| Formula | Symmetry | Functional | Remark | B/G | v_l [km/s] | v_t [km/s] | Debye-averaged speed of sound [km/s] | θ_Debye [K] | Minimal lattice thermal conductivity (k_min) [W m⁻¹ K⁻¹] |
|---|---|---|---|---|---|---|---|---|---|
| Cu4Ga3InLa2 | P-4m2, No. 115 | r²SCAN | metallic, and in good metals electrons carry most of the heat | 2.40 | 4.32 | 2.24 | 2.51 | 279 | 0.69 |